Simulation summary

## FeK2C4O4 (Fddd, #70), substitutional Re on the Fe site (ReFe), 1 out of 4
PBEsol+U results
net spin moment of the cell: 0.976 μB
largest spin moment on one atom: 0.145 μB

## Li5HF4 (R-3m, #166), substitutional S on the F site (SF) (site 1 of 2), 1 out of 16
r2SCAN results
net spin moment of the cell: 1 μB
largest spin moment on one atom: 0.461 μB

## AgNaC2N2 (R-3m, #166), substitutional Cd on the Ag site (CdAg), 1 out of 4
r2SCAN results
remark: doubtful: the moment doesn't fit the electron count, so bands are partly filled on this k-mesh
net spin moment of the cell: 0.514 μB
largest spin moment on one atom: 0.013 μB

## elpasolite UNaCs2Cl6, substitutional Br on the Cl site (BrCl), 1 out of 18
MGGAC results
net spin moment of the cell: 9 μB
largest spin moment on one atom: 2.904 μB

## potassium tantalate (KTaO3) (C2/m, #12), substitutional Hf on the Ta site (HfTa), 1 out of 6
optB88-vdW results
net spin moment of the cell: 1 μB
largest spin moment on one atom: 0.475 μB

## V5Ba5O14 (P-3m1, #164), substitutional C on the O site (C_{O}) (2-fold site), 1 out of 14
r2SCAN+D3(BJ)-ATM results
net spin moment of the cell: 5 μB
largest spin moment on one atom: 1.692 μB

## NaBaIrH6 (F-43m), Ru substituting for Ir, 1 in 4
vdW-DF-C09 results
net spin moment of the cell: 1 μB
largest spin moment on one atom: 0.776 μB

## MnZn2PN4 (Fmm2, #42), substitutional In on the Zn site (InZn), 1 out of 8
HSE06 results
remark: doubtful
net spin moment of the cell: 0.250 μB
largest spin moment on one atom: 4.133 μB

## ZnKRbGe (Amm2, #38), neutral vacant Zn site (VZn), supercell of 32 atoms
AM05 results
remark: doubtful
net spin moment of the cell: 0.000 μB

## scheelite-type strontium molybdate, substitutional Sb on the Mo site (SbMo), 1 out of 4
revTPSS results
net spin moment of the cell: 1 μB
largest spin moment on one atom: 0.153 μB

## La2CrO6 (C2/c), Cl substituting for O (site 3 of 3), 1 in 24
PBEsol results
net spin moment of the cell: 1 μB
largest spin moment on one atom: 0.320 μB

## delafossite silver aluminate (R-3m, #166), substitutional Cu on the Al site (CuAl), 1 out of 7
r2SCAN results
net spin moment of the cell: 2 μB
largest spin moment on one atom: 0.913 μB